When protactinium vanadium cobalt hydride (PaVCo2H6) (space group R-3m, no. 166) is calculated with r2SCAN, the formation energy relative to the convex hull is 0.0 meV per atom, the atomization energy per atom is 3.76 eV/atom, the N(EF) is 0.21 per eV per atom, the bare Sommerfeld coefficient is 5.0 mJ/(mol K²), the ρ_calc is 8.59 g/cc and the spin-orbit-corrected formation energy per atom is -0.317 eV/atom.

We ran r²SCAN+rVV10 on strontium bismuth fluoride (Sr5Bi3F) (space group I4/mcm, no. 140) and found that its vibrational entropy at 50 K is 82.8 J/(mol K), its vibrational entropy at 100 K is 190.8 J/(mol K), its vibrational entropy at 200 K is 328.5 J/(mol K), its vibrational entropy at 298 K is 414.9 J/(mol K), its vibrational entropy at 600 K is 569.7 J/(mol K) and its vibrational entropy at 1000 K is 684.0 J/(mol K).

When the Ta-Ru-Fe compound TaRuFe4 (space group F-43m, no. 216) is calculated with PBEsol+DMFT, the Sommerfeld coefficient is 116.04 mJ/(mol K²).

We ran r2SCAN on Nb4InGeC2 (space group P-6m2, no. 187) and found that its atomization energy per atom is 6.46 eV/atom, its N(EF) is 0.41 per eV per atom, its bare Sommerfeld coefficient is 7.68 mJ/(mol K²) and its ρ_calc is 8.01 g/cc.

When YBiSe3 (space group R3m) is calculated with r²SCAN+rVV10, the heat capacity Cv at 50 K is 54.5 J/(mol K), the heat capacity Cv at 100 K is 95.0 J/(mol K), the heat capacity Cv at 200 K is 116.0 J/(mol K), the heat capacity Cv at 298 K is 120.5 J/(mol K), the heat capacity Cv at 600 K is 123.5 J/(mol K) and the heat capacity Cv at 1000 K is 124.5 J/(mol K).

We ran PBEsol+DMFT on ScMn3Rh3P4 (space group P-6m2) and found that its Sommerfeld coefficient is 39.13 mJ/(mol K²).

We ran r2SCAN on nickel tin germanide (Ni15SnGe4) (space group P4/mmm, no. 123) and found that its formation energy relative to the convex hull is 7 meV per atom, its atomization energy per atom is 4.64 eV/atom, its N(EF) is 0.46 per eV per atom, its bare Sommerfeld coefficient is 21.6 mJ/(mol K²), its ρ_calc is 9.45 g/cc and its spin-orbit-corrected formation energy per atom is -0.216 eV/atom.

We ran PBEsol+DMFT on nickel disulfide (NiS2) (space group P21/c, no. 14) and found that its Sommerfeld coefficient is 2.532 mJ/(mol K²).

We ran r2SCAN on the Ta-Rh-Pd compound Ta6RhPd (space group Pm-3, no. 200) and found that its formation energy relative to the convex hull is 21 meV per atom, its atomization energy per atom is 7.42 eV/atom, its N(EF) is 0.63 per eV per atom, its bare Sommerfeld coefficient is 11.92 mJ/(mol K²), its ρ_calc is 15.75 g/cc and its spin-orbit-corrected formation energy per atom is -0.263 eV/atom.

We ran r²SCAN+rVV10 on barium vanadium nitride (Ba5VN5) (space group C2/m, no. 12) and found that its formation energy relative to the convex hull is 22 meV per atom, its atomization energy per atom is 4.67 eV/atom, its N(EF) is 0.10 per eV per atom, its bare Sommerfeld coefficient is 2.5 mJ/(mol K²) and its ρ_calc is 4.90 g/cc.

When Ag3Sn in which copper replaces 2 of 18 silver atoms is calculated with r2SCAN, the ΔV/V on formation from the elements is -5.39 %, the heat of formation is 0.00972 eV/atom and the signed distance to the convex hull of competing phases (negative if stable) is 0.027 eV/atom.

We ran r2SCAN on CaRhPN (space group P4/nmm, no. 129) and found that its formation energy relative to the convex hull is 0.0 meV per atom, its atomization energy per atom is 5.16 eV/atom, its N(EF) is 0.19 per eV per atom, its bare Sommerfeld coefficient is 1.76 mJ/(mol K²) and its ρ_calc is 5.24 g/cc.

When the Ti-Co compound TiCo (space group Pm-3m, no. 221) is calculated with PBEsol+DMFT, the Sommerfeld coefficient is 9.536 mJ/(mol K²).

When the Hf-Co-Bi compound Hf6CoBi2 (space group P-62m, no. 189) is calculated with a learned potential, harmonic, at constant volume, without any electrons' part, on a structure that the potential relaxed and DFT didn't, the constant-volume heat capacity CV at 298 K (MLIP, harmonic approximation) is 217.8 J/(mol K).

When barium thorium sulfide (Ba2ThS6) (space group P42/nmc, no. 137) is calculated with r²SCAN+rVV10, the vibrational entropy at 50 K is 43.2 J/(mol K), the vibrational entropy at 100 K is 120.6 J/(mol K), the vibrational entropy at 200 K is 238.5 J/(mol K), the vibrational entropy at 298 K is 319.5 J/(mol K), the vibrational entropy at 600 K is 469.8 J/(mol K) and the vibrational entropy at 1000 K is 583.2 J/(mol K).

We ran r2SCAN on Sc4NCl6 (space group Pbam, no. 55) and found that its formation energy relative to the convex hull is 0.0 meV per atom, its atomization energy per atom is 4.85 eV/atom, its N(EF) is 0.39 per eV per atom, its bare Sommerfeld coefficient is 10.2 mJ/(mol K²) and its ρ_calc is 2.76 g/cc.